Calculated properties

## Ba2Sr4Sb3O2 in I4/mmm, tetragonal
r2SCAN+rVV10 results
magnitude of CQ(Sr): 57.9 MHz
Sr NQR frequency ν_NQR (highest line): 9.60 MHz
electric field gradient (EFG) Vzz at oxygen nuclei: -0.82 ×10²¹ V/m²
(Vxx − Vyy)/Vzz at the O site: 0.00
magnitude of CQ(O): 0.508 MHz
O NQR frequency ν_NQR (highest line): 0.152 MHz

## Sc4Co3Zn in P4/mmm
r2SCAN results
magnitude of CQ(Zn): 0.139 MHz
Zn NQR frequency ν_NQR (highest line): 0.042 MHz

## K2Cu2PaS4 in C2/m, monoclinic
r2SCAN results
magnitude of CQ(Cu): 8.29 MHz
Cu NQR frequency ν_NQR (highest line): 4.47 MHz

## Ag2CdIn2 in C2/m, monoclinic
r2SCAN results
magnitude of CQ(In): 190 MHz
In NQR frequency ν_NQR (highest line): 31.7 MHz

## La2MgH8 in Immm, orthorhombic
r2SCAN results
magnitude of CQ(Mg): 10.1 MHz
Mg NQR frequency ν_NQR (highest line): 2.99 MHz

## ZrTaIr2 in Amm2, orthorhombic
r2SCAN results
magnitude of CQ(Ta): 283 MHz
Ta NQR frequency ν_NQR (highest line): 60.7 MHz

## KNaCeBr6 in P42nm, tetragonal
r2SCAN+rVV10 results
magnitude of CQ(Na): 0.172 MHz
Na NQR frequency ν_NQR (highest line): 0.088 MHz
electric field gradient (EFG) Vzz at cerium nuclei: 1.44 ×10²¹ V/m²
(Vxx − Vyy)/Vzz at the Ce site: 0.29

## Ba2CoRhGa6 in R-3m, rhombohedral
r2SCAN results
magnitude of CQ(Ga): 47.8 MHz
Ga NQR frequency ν_NQR (highest line): 24.1 MHz

## HfTiNbRh in P4mm
r2SCAN results
magnitude of CQ(Ti): 0.995 MHz
Ti NQR frequency ν_NQR (highest line): 0.213 MHz
electric field gradient (EFG) Vzz at niobium nuclei: 7.81 ×10²¹ V/m²
(Vxx − Vyy)/Vzz at the Nb site: 0.00
magnitude of CQ(Nb): 60.4 MHz
Nb NQR frequency ν_NQR (highest line): 10.1 MHz

## HfTi2Zn3 in P-3m1, trigonal
r2SCAN results
magnitude of CQ(Ti): 1.17 MHz
Ti NQR frequency ν_NQR (highest line): 0.251 MHz

## CsGdMnTe3 in Cmcm, orthorhombic
r2SCAN+rVV10 results
magnitude of CQ(Gd): 149 MHz
Gd NQR frequency ν_NQR (highest line): 74.5 MHz
electric field gradient (EFG) Vzz at manganese nuclei: -2.48 ×10²¹ V/m²
(Vxx − Vyy)/Vzz at the Mn site: 0.07
magnitude of CQ(Mn): 19.8 MHz
Mn NQR frequency ν_NQR (highest line): 5.94 MHz

## BaInIrO6 in P312
r2SCAN results
magnitude of CQ(In): 104 MHz
In NQR frequency ν_NQR (highest line): 17.3 MHz
electric field gradient (EFG) Vzz at oxygen nuclei: 6.75 ×10²¹ V/m²
(Vxx − Vyy)/Vzz at the O site: 0.16
magnitude of CQ(O): 4.18 MHz
O NQR frequency ν_NQR (highest line): 1.25 MHz